DFT results

AlBN$_{2}$ [R3m, #160] | SevenNet-l3i5 (machine-learned potential) | unit-cell volume (hexagonal axes): 199.3 Å³ | number of formula units Z: 6 | volume per atom: 8.303 Å³
ordered MgSn$_{0.75}$Ge$_{0.25}$As$_{2}$ [P1, #1] | DFT (r2SCAN) | unit cell volume: 430.4 Å³ | number of atoms in the cell: 16